First-principles data

1. Pd4 Se5 Te3 (space group P3m1, #156): HSE06 hybrid DFT volume of the conventional unit cell 258.0 Å³, number of formula units Z 1
2. Mo5W (space group P4/mmm): HISS volume of the conventional unit cell 92.31 Å³, number of atoms in the cell 6
3. Cd1 P2 Si1 (space group Pna2₁, #33): r2SCAN+rVV10 volume of the conventional unit cell (Z = 4) 337.9 Å³
4. α-Ga2O3 (space group R-3c): DFT-LDA volume of the conventional unit cell (hexagonal axes, Z = 6) 287.1 Å³
5. ScAlGe (space group Cmcm): r2SCAN meta-GGA volume of the conventional unit cell (12 atoms) 214.2 Å³
6. Ni3 Sc1 Zn9 (space group C2/m, #12): r2SCAN meta-GGA volume of the conventional unit cell (26 atoms) 354.6 Å³, volume per atom 13.64 Å³
7. Ge3 Si3 Sn2 (space group Pm, #6): HSE12s+SOC volume of the conventional unit cell 194.7 Å³, number of formula units Z 1
8. As1 La2 Li1 O6 (space group C2/m, #12): r2SCAN meta-GGA volume of the conventional unit cell 228.2 Å³, number of atoms in the cell 20